Simulation summary

HfZr₂Fe₃ [No. 123] by r²SCAN -> Néel temperature T_N 537 K, T_MFA 639 K, θ_CW 296 K, slowest spin-wave velocity v_sw 40 km s⁻¹
NbV₂Al [No. 123] by r²SCAN (remark: The state that began with all its spins parallel has lost its moments, and lies 179 meV per spin above this order in r2SCAN, which is far less than parallel spins do in the model. So its spins don't follow the model, and none of these values can be relied on; may be wrong, to judge by measurements) -> Néel temperature T_N 2080 K, T_MFA 2640 K, θ_CW -1540 K, spin wave (SW) bandwidth W_SW 814 meV, max. magnon speed 210 km s⁻¹
ZnFe₂F₆ [No. 14] by r2SCAN+U -> Néel temperature T_N 18 K, T_MFA 32 K, θ_CW -31 K, spin wave (SW) bandwidth W_SW 4.3 meV, max. magnon speed 1.8 km s⁻¹, slowest spin-wave velocity v_sw 0.40 km s⁻¹
AgNi₂F₆ [No. 136] by r2SCAN+U -> Néel temperature T_N 66 K, T_MFA 112 K, θ_CW -152 K, spin wave (SW) bandwidth W_SW 66 meV, max. magnon speed 10 km s⁻¹, slowest spin-wave velocity v_sw 3.8 km s⁻¹
Sr₂PbMnCl₈ [No. 10] by r2SCAN+U+rVV10 -> Néel temperature T_N 1.1 K, T_MFA 1.6 K, θ_CW -1.3 K, spin wave (SW) bandwidth W_SW 0.18 meV
CoScF₅ [No. 15] by r2SCAN+U -> Néel temperature T_N 3.3 K, T_MFA 6.8 K, θ_CW -6.5 K, spin wave (SW) bandwidth W_SW 1.2 meV, max. magnon speed 0.67 km s⁻¹, slowest spin-wave velocity v_sw 0.09 km s⁻¹
FeGeF6 [P-1] by r2SCAN+U -> Néel temperature T_N 2.9 K, T_MFA 4.5 K, θ_CW -6.3 K, spin wave (SW) bandwidth W_SW 0.70 meV, max. magnon speed 0.44 km s⁻¹, slowest spin-wave velocity v_sw 0.10 km s⁻¹
LaFeO₃ (lanthanum orthoferrite) [No. 74] by r²SCAN -> Néel temperature T_N 686 K, T_MFA 925 K, θ_CW -853 K, spin wave (SW) bandwidth W_SW 107 meV, max. magnon speed 38 km s⁻¹; vs experiment: LaFeO3 (Pnma): Néel temperature 750 K (thermomagnetic analysis), Curie-Weiss temperature -2000 K (very approximate, Curie-Weiss law poorly obeyed)
PbTcI₆ [No. 12] by r2SCAN+rVV10 -> Néel temperature T_N 35 K, T_MFA 49 K, θ_CW -49 K, spin wave (SW) bandwidth W_SW 8.5 meV, max. magnon speed 6.1 km s⁻¹, slowest spin-wave velocity v_sw 3.9 km s⁻¹
cotunnite-type manganese difluoride by r2SCAN+U -> Néel temperature T_N 16 K, T_MFA 25 K, θ_CW -63 K, spin wave (SW) bandwidth W_SW 4.3 meV, max. magnon speed 0.98 km s⁻¹, slowest spin-wave velocity v_sw 0.76 km s⁻¹; vs experiment: MnF2 (phase not stated): Curie-Weiss temperature -82 K (body-centred tetragonal magnetic ion lattice); MnF2 (rutile, P42/mnm): Néel temperature 68 K
AgMn(PO₄)₂ [No. 12] by r2SCAN+U -> Néel temperature T_N 91 K, T_MFA 167 K, θ_CW -65 K, spin wave (SW) bandwidth W_SW 92 meV, max. magnon speed 16 km s⁻¹, slowest spin-wave velocity v_sw 4.7 km s⁻¹
Mn2Al4Si5O18 [Cccm] by r2SCAN+U -> Néel temperature T_N 1.5 K, T_MFA 3.7 K, θ_CW -2.8 K, spin wave (SW) bandwidth W_SW 0.43 meV, max. magnon speed 0.24 km s⁻¹, slowest spin-wave velocity v_sw 0.06 km s⁻¹